Simulation summary

HSE06+D3 gives Cs2PdSe8 in #142 a conventional cell volume of 2746 Å³ and a number of atoms in the cell of 88.
optPBE-vdW gives Hg3GeO4 in #1 a volume of the unit cell of 152.0 Å³ and a number of formula units Z of 1.
PBE+D3(BJ) predicts that Hg2PCl in #156 has a cell volume (Z = 1) of 113.7 Å³.
PET-OMat-S (machine-learned potential) predicts that cobalt (Co) in #223 has a conventional cell volume of 88.22 Å³ and a number of atoms in the cell of 8.